DFT results

rigid-ion Morse (force field) gives Mg3ZnSi2O8 (P-3m1) a C44 of 68.18 GPa, a VRH Poisson's ratio of 0.318, a longitudinal wave velocity of the polycrystalline aggregate of 7.001 km/s, a transverse elastic wave velocity in the polycrystal of 3.620 km/s and a Debye temperature from elastic constants of 548.0 K.
r2SCAN with the coupling to phonons predicts that V5Ga2C3 (R-3m) has a r2SCAN electronic specific heat coefficient γ, including any spin-orbit correction of 14.17 mJ/(mol K²).
r2SCAN predicts that SrIn5Ga (P4/mmm) has a 450 nm reflectance of 73 %, a 550 nm reflectance of 74 %, a 633 nm reflectance of 74 % and a 650 nm reflectance of 74 %.
r2SCAN+U gives Mn3Cr3Te2O16 (P1) a magnetic moment of 0.79 μ_B/atom.
r2SCAN gives CoFe5N6 (C2) a maximum local moment m_max of 3.08 μB, a saturation magnetic polarisation Js of 0.00 T and an unsigned degree of spin polarisation at EF of 0.00 %.
r2SCAN + spin-orbit coupling predicts that NbAsPCl13 (Cmc21) has a VB spin splitting of 2 meV and a conduction-band spin splitting of 0.00 meV.
r2SCAN+rVV10 predicts that Pm-3m ScPd3(110) on Fdd2 Sr3As4(010) has a d_min (film–substrate) of 2.41 angstrom and an interface dipole (ID) of 1.41 eV.
r2SCAN+rVV10 with HSE06 band edges gives F-43m InAs(100) on Pm-3m PbTiO3(100) a valence band lineup (film measured from the substrate) of 2.24 eV and a conduction band lineup (film measured from the substrate) of -0.17 eV.
r2SCAN+rVV10 predicts that perovskite PrScO3(001)/cubic Si(100), fit 3 has a work of separation (WoS) of 1.44 J/m², a d_min (film–substrate) of 1.73 angstrom and an interface dipole (ID) of -2.29 eV.
r2SCAN gives Mg2SnSiN4 (I-42m) a ratio of bulk modulus to shear modulus of 1.89, a longitudinal wave speed cL of 8.04 km/s, a S-wave velocity VS of 4.48 km/s, an average elastic wave velocity vm of 4.99 km/s, a θ_Debye of 648 K and a minimal lattice thermal conductivity (k_min) of 1.8 W/(m·K).
r2SCAN gives Ba2TiOF6 (Cc) a vibrational Helmholtz energy A_vib at 50 K of 47 meV/atom, a vibrational Helmholtz energy A_vib at 100 K of 44 meV/atom, a vibrational Helmholtz energy A_vib at 200 K of 29 meV/atom, a vibrational Helmholtz energy A_vib at 298 K of 5 meV/atom, a vibrational Helmholtz energy A_vib at 600 K of -109 meV/atom and a vibrational Helmholtz energy A_vib at 1000 K of -318 meV/atom.
r2SCAN+rVV10 predicts that Cs2ReIBr5 (I4mm) has a minimum rhenium–bromine bond distance d_min of 2.53 angstrom, a minimum rhenium–iodine bond distance d_min of 2.72 angstrom and a minimum cesium–bromine bond distance d_min of 3.81 angstrom.
r2SCAN gives LiInSi2O6 pyroxene (temp. 300 K) a wavenumber below which vibrational modes carry 50% of the heat current of 73 cm⁻¹ and a wavenumber below which vibrational modes carry 90% of the heat current of 228 cm⁻¹.
PET-MAD-S 1.6 (machine-learned potential) gives Ca2MgPAs (Cmc2_1) an incompressibility of 49 GPa.
r2SCAN gives PdAu6Al (Amm2) a Fermi-level DOS including spin-orbit effects of 0.29 per eV per atom.
r2SCAN+rVV10 predicts that Ba3Sb2S7 (C2/c) (temp. 600 K) has a κ_lat of 0.64 W/(m·K), an isotopically pure κph of 0.64 W/(m·K), a phonon thermal conductivity κph in grains of size 100 nm of 0.55 W/(m·K), a lattice contribution to the thermal diffusivity of 0.45 mm²/s, a CV per unit volume of 1.41 MJ/(m³ K) and a heat-capacity-weighted anharmonic linewidth-to-frequency ratio in percent of 6.4.
PBEsol predicts that the (0001) surface of Hf2CPo (P63/mmc) has a surface energy σ of 0.68 J/m².
r2SCAN+rVV10 predicts that rhombohedral InSe(0001)/monoclinic Al2O3(100) has a work of separation (WoS) of 0.27 J/m², a d_min (film–substrate) of 3.20 angstrom and an interface dipole (ID) of -0.05 eV.
r2SCAN predicts that ZrFe4Zn (F-43m) has a Zr 4d PDOS at EF (states/eV/Zr atom) of 1.15, a Fe 3d PDOS at EF (states/eV/Fe atom) of 1.29 and a Zn 3d PDOS at EF (states/eV/Zn atom) of 0.041.
r2SCAN gives Hf2Cu2Ga3 (Cmcm) a 450 nm reflectance of 46 %, a 550 nm reflectance of 53 %, a 633 nm reflectance of 51 % and a 650 nm reflectance of 51 %.
r2SCAN gives Zr6C2NS3 (C2/m) a product of resistivity and electron mean free path along the least favourable axis of 83.3 ×10⁻¹⁶ Ω m².
HSE06 gives C14H12O8Zn2 (I4_1/a) a calculated E_gap of 6.06 eV.
r2SCAN+U predicts that Ba2NiTe3O12 (R-3m) has a mn* parallel to the (001) plane of 0.44 m0 and an effective electron mass in the c direction of 0.41 m0.
a dielectric-dependent hybrid + spin-orbit coupling gives the SrHfO3–BaTixGe1−xO3 (x = 0.75) heterointerface, coherently strained to (001)-oriented LaScO3 a valence band lineup (first layer measured from the second layer) of -0.765 eV, a calculated Eg(first layer) of 6.40 eV and a calculated Eg(second layer) of 3.21 eV.
r2SCAN gives Ni5GaAl2 (Cmmm) an Im ε_inter at ħω = 3 eV of 8.8 and an Im ε_inter at ħω = 5 eV of 11.
r2SCAN+U gives SrAg2NiF6 (P2_1/c) a me* along b of 0.50 m0, a me* at 14° from a of 0.51 m0 and an electron effective mass in a direction tilted 14 degrees from the perpendicular to the ab plane of 0.53 m0.
r2SCAN+rVV10 predicts that Tl3Cu3Ta2S8 (C2) has an energy spacing of the two uppermost valence bands of 0.07 eV.
r2SCAN predicts that AgMg(CO3)2 (P-1) has a zz component of the Ag electric-field-gradient tensor in its principal axis system of -12.2 ×10²¹ V/m², an electric field gradient asymmetry η at the silver nucleus of 0.16, a zz component of the Mg electric-field-gradient tensor in its principal axis system of -1.09 ×10²¹ V/m², an electric field gradient asymmetry η at the magnesium nucleus of 0.41, a Mg NQCC (absolute value) of 5.27 MHz and a max. NQR freq. (Mg) of 1.53 MHz.
r2SCAN gives Ru2PtGa3 (Cmmm) a number of 4p electrons per gallium atom in filled states of 2.0 and a centroid of the occupied Ga 4p PDOS (EF = 0) of -4.50 eV.
r2SCAN gives the 193Ir Mössbauer spectrum of SrIr2Ga9 (P6/mmm) an iridium isomer shift referenced to metallic iridium of 0.28 mm/s.
r2SCAN predicts that Sb2Al3As5 (I-4m2) (at 3 GPa) has a lowest optical phonon frequency at Γ (imaginary shown as negative) of -36.73 cm⁻¹.
r2SCAN shifted to the HSE06 gap gives Na2RhCuH6 (P-3m1) a calculated absorption onset energy minus bandgap of 0.30 eV, a direct absorption edge (α = 10 μm⁻¹) of 2.81 eV, an α_direct at λ = 589 nm of 1.3 per μm and an ideal solar cell efficiency for a 0.5 μm thick absorber with direct absorption only of 15.7 %.